* MgZn₃Te₄ in I4̄2m: GGA-PBEsol volume of the conventional unit cell 468.2 Å³, number of formula units Z 2
* α-BaZn₂P₂: r²SCAN volume of the conventional unit cell (Z = 4) 423.6 Å³
* SnHg₂S₃ in Immm: PET-MAD-S 1.6 (machine-learned potential) volume of the conventional unit cell (Z = 2) 263.9 Å³
* TiHf₂NbC₄ in Pmm2: r²SCAN volume of the conventional unit cell 92.76 Å³, number of formula units Z 1
* ordered In₀.₇₅Al₀.₂₅P in P4̄m2: PET-OMAD-S (machine-learned potential) volume of the conventional unit cell (8 atoms) 192.4 Å³, volume per atom 24.04 Å³
* CdZnAs₄ in F222: r2SCAN+rVV10 volume of the conventional unit cell 550.1 Å³, number of formula units Z 4, volume per atom 22.92 Å³
* ScFeC₂ in P4/nmm: GGA-PBEsol volume of the conventional unit cell (Z = 2) 79.28 Å³
* Ta₅Al₂C₃ in R3̄m: GGA-PBE volume of the conventional unit cell (hexagonal axes, Z = 3) 414.9 Å³
* CdMn2SnO6 in R3: BLYP volume of the conventional unit cell (hexagonal axes) 371.6 Å³, number of formula units Z 3, volume per atom 12.39 Å³
* Hf₃SnSe₈ in P3̄m1: r2SCAN+rVV10 volume of the conventional unit cell (Z = 1) 308.0 Å³, volume per atom 25.67 Å³
* WMoTe₄ in Pm: PBE+D3(BJ) volume of the conventional unit cell 293.6 Å³, number of formula units Z 2
* Au₃AgCu₄Sn₄ in Amm2: SevenNet-l3i5 (machine-learned potential) volume of the conventional unit cell 451.7 Å³, number of atoms in the cell 24, volume per atom 18.82 Å³
* Sc₆As₅Se in C2/m: r²SCAN volume of the conventional unit cell 491.6 Å³, number of atoms in the cell 24
* C15 ZrMo2 in Fd-3m: GGA-PBE volume of the conventional unit cell (24 atoms) 440.2 Å³
* Co3Al in Fm-3m: EAM (force field) volume of the conventional unit cell (Z = 4) 192.7 Å³
* LaCo₂Si₂ in Fmmm: SevenNet-0 (machine-learned potential) volume of the conventional unit cell (Z = 4) 323.5 Å³